formula; space group; case; functional; remark; result
PbCaSeO6; P312; -; RPA@r2SCAN; -; formation energy -1.39 eV/atom
pentalithium aluminate; Pbca; N on the O site (N_O), on the 8c site with fractional coordinates (0.01, 0.51, 0.75); r2SCAN with HSE06 band edges; -; "ZPL position for electron capture by a center of charge 0 3.32 eV; relaxation energy for electron capture in charge state 0 1.06 eV; ⟨ħω⟩ (e⁻ capture, initial q = 0) 81 meV; lower-bound estimate of the Huang–Rhys parameter S for electron trapping in charge state 0 13.1; luminescence peak if a centre of charge 0 captures an electron radiatively 2.27 eV"
LiScS2; R-3m; electrons; r2SCAN + SOC; -; "absolute Seebeck coefficient S(T = 300 K) at doping level N = 1e+18 cm⁻³ -555 μV K⁻¹; absolute Seebeck coefficient S(T = 300 K) at doping level N = 1e+19 cm⁻³ -358 μV K⁻¹; absolute Seebeck coefficient S(T = 300 K) at doping level N = 1e+20 cm⁻³ -172 μV K⁻¹; absolute Seebeck coefficient S(T = 300 K) at doping level N = 1e+21 cm⁻³ -50 μV K⁻¹"
SnPbPd2Sc2Li2; P-4m2; -; r2SCAN shifted to the HSE06 gap + SOC; -; "RI at 589 nm (polarization ⊥ c) 4.58; refractive index for 589 nm light polarised parallel to the c-axis 4.55"
Mn2AcI8; C2/m; -; r2SCAN+U+rVV10; -; "3d orbital population per Mn atom (occupied states) 5.3; occupied Mn 3d band centre relative to the VBM -3.64 eV; 6d orbital population per Ac atom (occupied states) 1.8; 5f orbital population per Ac atom (occupied states) 0.5; occupied Ac 5f band centre relative to the VBM -2.17 eV; 5p orbital population per I atom (occupied states) 5.3"
CoMnIO6; P-31c; -; r2SCAN+U; -; total magnetic moment per atom 0.00 μB/atom
InCa6O8; Fm-3m; neutral Ca interstitial (Ca_i), 30-atom cell, μ_i = μ_i(pure element); r2SCAN+SOC; doubtful: it includes the strain energy of another functional's geometry; ΔE_f -8.73 eV
Ga2Ni4YLa2; C2/m; -; r2SCAN; -; "Ga-site V_zz 9.00 ×10²¹ V/m²; asymmetry parameter η of the Ga EFG tensor 0.24; magnitude of the Ga quadrupole coupling constant 37.2 MHz; highest pure quadrupole resonance frequency of gallium 18.8 MHz"
AgCeH2Br8; P-1; -; r2SCAN+rVV10; -; "mean Bader charge on silver atoms 0.65 e; mean Bader charge on cerium atoms 2.04 e; mean Bader charge on hydrogen atoms 0.20 e; mean Bader charge on bromine atoms -0.39 e"
ZrHfS3Te; P3m1; -; r2SCAN+rVV10; without LO-TO splitting; highest optical phonon frequency at Γ 324 1/cm
a-Al0.5Si0.24Zr0.2Y0.06O1.03N0.46; -; -; r2SCAN; a learned potential made the glass; zero-frequency dielectric constant 12.550
Ti2Si; I4/mcm; -; r2SCAN; -; "TCR at 300 K 0.40 % per K; volume resistivity at 77 K 2.4 micro-ohm cm; resistivity of a 8 nm nanowire along the most favorable of the three axes at 300 K 27 micro-ohm cm; 300 K current-weighted mean free path of conduction electrons 9.0 nm; transport relaxation time τ_tr (Drude model, 300 K) 19 fs; electronic thermal conductivity κ_e at 300 K estimated using the Wiedemann-Franz law 28 W/m·K"
Ga4Co2Hf3; P-6; -; r2SCAN; -; incompressibility 149 GPa
CoNiRbCl6; P312; -; r2SCAN+U+rVV10; -; total magnetic moment per atom 0.22 μB/atom
YSc6Zr2; P-6m2; -; r2SCAN; -; "ρλ along the worst axis 249 ×10⁻¹⁶ Ω m²; degree of spin polarization of the current 3 %"
Bi3NiTe; P21/m; -; r2SCAN+rVV10; -; "unscreened plasma frequency 3.34 eV; v_F,rms 5.76 ×10⁵ m/s; resistivity–mean free path product (ρλ) 27.4 ×10⁻¹⁶ Ω m²; plasma frequency along the direction where it is lowest 1.91 eV; largest principal value of ω_p 3.89 eV; ρλ product along the best axis 21.1 ×10⁻¹⁶ Ω m²"